First-principles data

formula; space group; method; isochoric heat capacity C_V at T = 50 K [J/(mol K)]; isochoric heat capacity C_V at T = 100 K [J/(mol K)]; isochoric heat capacity C_V at T = 200 K [J/(mol K)]; isochoric heat capacity C_V at T = 298 K [J/(mol K)]; isochoric heat capacity C_V at T = 600 K [J/(mol K)]; isochoric heat capacity C_V at T = 1000 K [J/(mol K)]
YCu6O8Br; Fm-3m, no. 225; r2SCAN; 56; 136; 254; 317; 374; 390